According to HSE06, BiNaO2 in C2/c has a calculated smallest direct band-gap energy E_g,dir of 2.00 eV, a calculated band gap with SOC of 2.04 eV and a calculated direct gap E_g,dir with spin-orbit coupling included of 2.04 eV.
At the r2SCAN level, Sm replacing La (Sm_La) in LaSb5O12 in R-3m (1-in-4 replacement) shows a total spin moment m_s of the cell of 5 Bohr magnetons and a largest on-site spin moment of 5.051 Bohr magnetons.
According to HSE06, SbGa3N3As in Cm has an enthalpy of formation of 0.1 eV/atom.
At the r2SCAN with HSE06 band edges level, 6H-SiC (000-1) covered by PtPb4 (remark: this method failed its lab check) shows an n-type SBH of 1.22 eV and a p-type SBH of 1.69 eV.
At the r2SCAN+U level, Fe2LaBaO6 in P4/mmm shows a plasma frequency of 2.42 eV, a root mean square (RMS) electron velocity on the Fermi surface of 5.23 ×10⁵ m/s, a bulk resistivity × electron mean free path of 44.3 ×10⁻¹⁶ Ω m², an ω_p,min of 0.42 eV, a plasma frequency along the direction where it is highest of 2.95 eV and a resistivity × MFP along the best axis of 29.9 ×10⁻¹⁶ Ω m².
Measurements on K2Si2O5 (phase not stated) find a density of 2.456 g/cm³ (298 K). According to r2SCAN, potassium disilicate in Cc has an energy above the convex hull of 0.0 meV atom⁻¹, a cohesive energy (E_coh) of 5.54 eV/atom and a mass density of 2.58 g/cm³.
At the r2SCAN+SOC level, ZnCaAs in C2/m (remark: The undoped crystal's own electrons and holes change the coefficient by 10 μV/K or more up to 10¹⁸ per cm³ at 600 K and up to 10¹⁹ at 900 K, and the second set's often at heavier doping and lower temperature too. Those values hang on the gap, and on giving electrons and holes the same relaxation time. r2SCAN usually makes a gap too narrow. HSE06 gives these bands a gap of 0.77 eV) shows an intrinsic Seebeck coefficient at 300 K with DOS scattering of -525 μV K⁻¹, an intrinsic Seebeck coefficient at 600 K with DOS scattering of -198 μV K⁻¹ and an intrinsic Seebeck coefficient at 900 K with DOS scattering of -46 μV K⁻¹.
At the r2SCAN level, LaRhGe2 in Cmcm shows an elastic constant C44 of 49.0 GPa, an elastic constant C55 of 27.3 GPa and an elastic constant C66 of 49.1 GPa.